Computed values

r2SCAN predicts that NiGa2Al6 (#71) has a 11 component of the elastic stiffness tensor in Voigt notation of 162 GPa, a 12 component of the elastic stiffness tensor in Voigt notation of 71.3 GPa, a 13 component of the elastic stiffness tensor in Voigt notation of 40.5 GPa, a 22 component of the elastic stiffness tensor in Voigt notation of 122 GPa, a 23 component of the elastic stiffness tensor in Voigt notation of 63.4 GPa and a 33 component of the elastic stiffness tensor in Voigt notation of 153 GPa.
r2SCAN predicts that a neutral zirconium vacancy in Zr5Ti7O24 (#7) (site 2a at 0 0.08 0, Zr-rich) has a defect formation energy of 14.99 eV.